Calculated properties

[r2SCAN] orthorhombic IrPd5 intermetallic (space group Cmmm, No. 65): mean Bader basin volume (Ir) = 16.3 Å³, mean Bader basin volume (Pd) = 14.5 Å³
[r2SCAN+rVV10] CaAg2F6 (space group P-1): log moment slope with log volume = 0.20, hydrostatic bulk modulus = 68.7 GPa
[r2SCAN] orthorhombic magnesium orthoborate (Mg3(BO3)2) (space group Pnnm, No. 58), at 300 K: lattice thermal conductivity within one 100 nm grain (a) = 9.8 W/(m K), lattice thermal conductivity within one 100 nm grain (b) = 9.1 W/(m K), lattice thermal conductivity within one 100 nm grain (c) = 7.0 W/(m K)
[r2SCAN] tetragonal Mo5As4 (molybdenum arsenide) (space group I4/m, No. 87): bulk modulus = 162 GPa
[r2SCAN+rVV10] orthorhombic Ba3AlSe4Cl (space group Pnma, No. 62): energy above hull = 0.0 meV/atom, cohesive energy = 4.69 eV/atom, density = 4.81 g/cm³
[r2SCAN] tetragonal TiIr intermetallic (space group P4/mmm, No. 123): density of states within about 0.2 eV of the Fermi level = 0.868 states/eV per atom, mean Fermi velocity = 4.505 10⁵ m/s
[r2SCAN] DyEr6S8 (space group Fm-3m): volume = 21.4 Å³ per atom
[r2SCAN] tetragonal BaAu3Si (barium gold silicide) (space group I4mm, No. 107), (100) surface, 4.7 Å film: work function = 3.31 eV
[r2SCAN] orthorhombic potassium lead hexanitrocuprate(II) (K2PbCu(NO2)6) (space group Fmmm, No. 69): energy above hull = 138 meV/atom, cohesive energy = 3.88 eV/atom, density = 3.45 g/cm³, formation energy with spin-orbit coupling = -0.628 eV/atom
[r2SCAN] orthorhombic Mg2PtIrO8 (magnesium platinum iridium oxide) (space group Cmmm, No. 65): largest spin moment within a sphere = 0.34 μB
[r2SCAN] CsK2CuO2 (space group I4/mmm): electron density of states mass = 3.6 m_e, effective density of conduction states at 300 K = 1.7e+20 per cm³, distance to the next conduction band = 1.40 eV, hole mass = 6.4 m_e, hole density of states mass = 9.7 m_e, effective density of valence states at 300 K = 7.6e+20 per cm³
[PBE0] zircon-type ZrSiO4, complex of substitutional N on the O site and substitutional N on the O site (NO–NO): transition level above valence band (+1/0) = 2.93 eV, transition level above valence band (0/-2) = 3.75 eV
[r2SCAN with HSE06 band edges] ordered In1.5Ga0.5O3 (space group Ia-3), Sm dopant on an In site, in the growth environment that most promotes this defect: formation energy with Fermi level in mid gap = 1.33 eV
[PET-OMAD-S (machine-learned potential)] orthorhombic HfSnO4 (hafnium tin oxide) (space group Pmn21, No. 31): shear modulus (Hill average) = 83.37 GPa, Young's modulus (Hill average) = 218.4 GPa, Poisson's ratio (Hill average) = 0.310, longitudinal speed of sound in a polycrystal = 5.543 km/s, transverse speed of sound in a polycrystal = 2.910 km/s, elastic Debye temperature = 447.5 K
[r2SCAN] La2Rh4InGe3 (space group P-4m2): quadrupole coupling size (In) = 128 MHz, highest NQR line (In) = 21.3 MHz
[r2SCAN] half-Heusler TbNiSb: mean phonon frequency (Tb) = 121 cm-1, mean phonon frequency (Ni) = 155 cm-1, mean phonon frequency (Sb) = 137 cm-1
[HSE06] HfZr2Ru4Ge2Si2 (space group Immm): formation energy = -0.87 eV per atom
[r2SCAN] orthorhombic RhPtGa3 intermetallic (space group Immm, No. 71): mean Bader charge (Rh) = -0.86 e, mean Bader charge (Pt) = -1.00 e, mean Bader charge (Ga) = 0.62 e
[r2SCAN+rVV10] monoclinic C2H8CdN4O8Re2S2 (space group P21/c, No. 14): mean Bader charge (S) = -0.20 e
[r2SCAN+rVV10] rhombohedral Li4Y3PaTe8 (lithium yttrium protactinium telluride) (space group R-3m, No. 166): volume = 28.5 Å³ per atom
[r2SCAN] orthorhombic HfCoB4 (hafnium cobalt boride) (space group Cmmm, No. 65): bulk modulus = 255 GPa
[r2SCAN+rVV10] Sr2PdSi (space group R3m): mean Bader basin volume (Sr) = 36.4 Å³, mean Bader basin volume (Pd) = 28.8 Å³, mean Bader basin volume (Si) = 29.2 Å³
[r2SCAN+U+rVV10] In4CrBr7 (space group C2/m): resistivity times mean free path along worst axis = 373 ×10⁻¹⁶ Ω m², spin polarisation of current = 68 %
[HSE03] LaYH2I4 (space group C2/m), on the lattice of LaScH2I4: calculated smallest direct gap = 3.724 eV, hole mass (harmonic mean over directions) = 1.584 m_e